At the r²SCAN level, cubic thallium monotelluride (TlTe) in Fm-3m, cubic shows a total magnetization per formula unit of 0.00 μB.
According to optPBE-vdW, monoclinic CrF$_{4}$Pb in C2/m, monoclinic (remark: another spin order may be lower) has a net magnetic moment of 4.00 μB per formula unit.
At the r2SCAN+D3(BJ) level, orthorhombic Ca$_{2}$O$_{3}$V in Immm, orthorhombic shows a total magnetization per formula unit of 0.00 μB.
At the rVV10 level, HfFe2Al in Fm-3m (remark: other calculations of this phase find no net moment) shows a total spin moment of 0.91 μB per formula unit.
At the r²SCAN level, rhombohedral FeMnN$_{2}$ in R3m, rhombohedral shows a total magnetic moment of 0.00 μB/formula unit.
According to r²SCAN, monoclinic Al$_{4}$Ga$_{2}$O$_{9}$ in C2/m, monoclinic has a net moment of 0.00 μB/formula unit.
According to r²SCAN, triclinic BiLiO$_{7}$P$_{2}$ in P1, triclinic has a total magnetic moment per formula unit of 0.00 μB.
According to r²SCAN, TaV3Pt8Ni4 in I222 (remark: another spin order may be lower) has a total magnetization per formula unit of 2.00 μB.